Calculated properties

Compound	Symmetry	Method	Result
F6 Fr1 Os1	R-3m, No. 166	HSE03	unit cell volume (hexagonal axes) 498.8 Å³; number of formula units Z 3
Be1 S2 Zn1	P3m1, No. 156	r2SCAN+rVV10	unit cell volume (Z = 1) 67.36 Å³
Br3 K3 Mg4 Se4	Cmc2_1, No. 36	r2SCANh	unit cell volume (Z = 4) 1725 Å³
N4 Ti1 Zn2 Zr1	P1, No. 1	HSEsol	unit cell volume (8 atoms) 89.60 Å³
ZrPtP	Pnma	PBEsol	unit cell volume 188.5 Å³; number of atoms in the cell 12; volume per atom 15.71 Å³
Mg6SSeTe4	P3m1	HSE06	unit cell volume 364.6 Å³; number of atoms in the cell 12
C8 Si7 Zr1	Pm, No. 6	GFN1-xTB (tight binding)	unit cell volume 189.9 Å³; number of formula units Z 1; volume per atom 11.87 Å³
Nb1 Se4 Y1	C2/c, No. 15	PBEsol	unit cell volume 572.9 Å³; number of formula units Z 4
CaCoS2O8	C2/m	B3LYP	unit cell volume (24 atoms) 310.3 Å³; volume per atom 12.93 Å³
As4 Ba2 In2 Sr1	C2/m, No. 12	SOGGA	unit cell volume 517.7 Å³; number of atoms in the cell 18; volume per atom 28.76 Å³
AgF2H	R-3m	WC	unit cell volume (hexagonal axes) 167.1 Å³; number of formula units Z 3
NaBaSeF	P4/nmm	r2SCAN+D3(BJ)-ATM	unit cell volume (8 atoms) 191.2 Å³; volume per atom 23.90 Å³
Cu3TaTe4	I-42m	r2SCAN+rVV10	unit cell volume (Z = 2) 425.0 Å³
Ga7AlP2As6	R3	r2SCAN+D3(BJ)	unit cell volume (hexagonal axes) 964.8 Å³; number of formula units Z 3
sodium gallate	P4/mmm, No. 123	PBE	unit cell volume 41.24 Å³; number of atoms in the cell 4
Al4 As1 Bi3	R3m, No. 160	PBEsol	unit cell volume (hexagonal axes) 709.2 Å³; number of atoms in the cell 24
Bi4 S1 Se5	C2/m, No. 12	LDA	unit cell volume 535.9 Å³; number of atoms in the cell 20
C3 Ca2	Pnnm, No. 58	PBEsol	unit cell volume 165.9 Å³; number of atoms in the cell 10; volume per atom 16.59 Å³
Br9 Mo2 Rb3	P6_3/mmc, No. 194	r2SCAN+U+rVV10	unit cell volume (28 atoms) 894.3 Å³; volume per atom 31.94 Å³
Bi2 N7 P3	P-42_1m, No. 113	r²SCAN	unit cell volume 292.6 Å³; number of atoms in the cell 24
Ag2 K1 Si1 Te4	I-42m, No. 121	r²SCAN	unit cell volume (Z = 2) 502.6 Å³; volume per atom 31.41 Å³
B1 lead sulfide	-	r²SCAN	unit cell volume (8 atoms) 213.3 Å³
Be1 C1 Mg1	F-43m, No. 216	PET-MAD-S 1.6 (machine-learned potential)	unit cell volume (Z = 4) 119.1 Å³
Au3In	Pmmn	PET-MAD-S 1.6 (machine-learned potential)	unit cell volume 149.2 Å³; number of formula units Z 2; volume per atom 18.65 Å³
Mg1 Pb3 S3 Se1	Cm, No. 8	PBEsol	unit cell volume (16 atoms) 390.0 Å³
N2O4	P-1	r2SCAN+rVV10	unit cell volume 74.22 Å³; number of formula units Z 1
As2 In3 P1	C222_1, No. 20	PET-MAD-S 1.6 (machine-learned potential)	unit cell volume 659.5 Å³; number of formula units Z 4
Ga1 H1 O2	Pnnm, No. 58	LDA	unit cell volume (Z = 2) 60.90 Å³; volume per atom 7.612 Å³
LuRu2	P63/mmc	r²SCAN	unit cell volume 203.9 Å³; number of formula units Z 4
Cu1 Ga1 In1 Li1 Te4	I-4, No. 82	HSE06	unit cell volume 481.9 Å³; number of formula units Z 2; volume per atom 30.12 Å³
Ag1 Cu1 Se6	C2/m, No. 12	rev-vdW-DF2	unit cell volume (16 atoms) 388.2 Å³; volume per atom 24.26 Å³
As1 Ba1 Cd1 H1	P4/nmm, No. 129	PBEsol	unit cell volume (8 atoms) 176.2 Å³